DFT results

| Formula | Symmetry | Theory | Result | observed |
|---|---|---|---|---|
| AuC$_{2}$K$_{3}$N$_{2}$ | P$\bar{3}$m1, no. 164 | r²SCAN | mass density 2.87 g/cc; energy above the convex hull of competing phases 134 meV atom⁻¹; cohesion energy 4.18 eV per atom | - |
| CaZnPH | P63mc | r²SCAN | ΔE$_{f}$ -0.84 eV per atom | - |
| D022 titanium trialuminide | - | PBEsol | unit cell dimension a 3.815 Å; unit-cell parameter c 8.556 Å; mass density 3.436 g/cc; mean NN distance 2.698 Å; minimum first-shell distance around Al 2.698 Å; d$_{max}$ from Al to its first coordination shell 2.866 Å | a = 3.844, c = 8.596 Å (D0_22), density 3.4 g/cm³ |
| Pd3Ti2Te4 | Cm | PBEsol | V/N 24.0 Å³ per atom | - |